Compound	Symmetry	Method	Remark	Result
bismuth selenochloride	P2$_1$/m	rev-vdW-DF2	-	unit cell volume 179.1 Å³; number of atoms in the cell 6; volume per atom 29.86 Å³
K$_2$Si$_2$S$_5$	C2/c	r2SCAN+rVV10	-	unit cell volume 1827 Å³; number of atoms in the cell 72; volume per atom 25.38 Å³
wurtzite gallium antimonide	-	PET-OMat-S (machine-learned potential)	-	unit cell volume 120.2 Å³; number of formula units Z 2; volume per atom 30.04 Å³
NaBa3Ru2O9	P63/mmc	MACE-MPA-0 (machine-learned potential)	not the ground state	unit cell volume 452.1 Å³; number of atoms in the cell 30
InGa$_6$P$_7$	I-4m2	GGA-PBEsol	-	unit cell volume (Z = 2) 581.9 Å³
ThCu$_2$P$_2$	P-3m1	GGA-PBE	-	unit cell volume 90.95 Å³; number of formula units Z 1
Ag5In2O6	P-31m	r²SCAN	-	unit cell volume (13 atoms) 184.0 Å³
ordered Si$_{0.5}$Sn$_{0.5}$	Pmm2	GFN1-xTB (tight binding)	-	unit cell volume 216.7 Å³; number of atoms in the cell 8